Calculated properties

A single oxygen impurity atom in TaNb5C6 (C2/m) was studied in r2SCAN, where its C-site substitutional solution enthalpy of O equals -3.11 eV, its solution energy of O on the C site at saturation equals 0.63 eV and its volume change per O atom substituting for C equals 1.2 Å3.